Computed values

We ran HSE06 on B2Rh3Sc [P6/mmm, No. 191] (+4.5% [0001]/[1-100] shear strain) and found that its lowest zone-centre optic mode frequency (negative when imaginary) is -30.38 cm^-1.
When ordered Zn0.5Cd0.5S [I-42d, No. 122] is calculated with PBEsol, the lowest zone-centre optic mode frequency (negative when imaginary) is 63.47 cm^-1, the one-third of the trace of the high-frequency dielectric tensor is 6.274 and the polarization-averaged long-wavelength refractive index is 2.505.
We ran PET-MAD-S 1.6 (machine-learned potential) on CuPbRh2 [Fm-3m, No. 225] and found that its lowest zone-centre optic mode frequency (negative when imaginary) is 140.3 cm^-1.
We ran PET-OMat-S (machine-learned potential) on SnZr3 [Cmcm, No. 63] and found that its lowest zone-centre optic mode frequency (negative when imaginary) is 71.54 cm^-1.
When Ca4TeSF4 [C2/m] (on the lattice of Ca4SeSF4) is calculated with PBEsol, the lowest zone-centre optic mode frequency (negative when imaginary) is 90.72 cm^-1, the one-third of the trace of the high-frequency dielectric tensor is 3.959 and the polarization-averaged long-wavelength refractive index is 1.990.
We ran PET-OMat-S (machine-learned potential) on Hf3VC2Si2 [P3m1] and found that its lowest zone-centre optic mode frequency (negative when imaginary) is 70.21 cm^-1.
We ran HSE06 on CrCo2Al [Fm-3m] (+2% biaxial strain in the (001) plane, other dimensions held) (remark: doubtful) and found that its lowest zone-centre optic mode frequency (negative when imaginary) is -327.5 cm^-1.
When AlNa3P2 [Ibam, No. 72] is calculated with r2SCAN, the lowest zone-centre optic mode frequency (negative when imaginary) is 68.06 cm^-1.
When Ba4PPt [P2/m, No. 10] (under biaxial strain of +1% in the (010) plane, other dimensions fixed) is calculated with MACE-MPA-0 (machine-learned potential), the lowest zone-centre optic mode frequency (negative when imaginary) is 43.83 cm^-1.
We ran PET-OMat-S (machine-learned potential) on CaAu3SnGe [P-6m2] and found that its lowest zone-centre optic mode frequency (negative when imaginary) is -40.65 cm^-1.
We ran WC on ordered Mg0.25Hg0.75Te [P-4m2, No. 115] and found that its lowest zone-centre optic mode frequency (negative when imaginary) is 23.71 cm^-1.
We ran r2SCAN on Mo2V3 [R-3m, No. 166] (12 GPa) and found that its lowest zone-centre optic mode frequency (negative when imaginary) is 220.5 cm^-1.
We ran HSE06 on AuLaTe [P4/nmm, No. 129] and found that its lowest zone-centre optic mode frequency (negative when imaginary) is 31.82 cm^-1.
We ran PBEsol on CuInSn2 [P4/mmm, No. 123] (same cell size and shape as Ag2CuIn) and found that its lowest zone-centre optic mode frequency (negative when imaginary) is 24.84 cm^-1.
We ran SevenNet-l3i5 (machine-learned potential) on OTi6 [P-31m, No. 162] (under biaxial strain of -1% in the (11-20) plane) and found that its lowest zone-centre optic mode frequency (negative when imaginary) is 129.8 cm^-1.
We ran PBEsol on AgBaBiMg [F-43m, No. 216] and found that its lowest zone-centre optic mode frequency (negative when imaginary) is 56.07 cm^-1.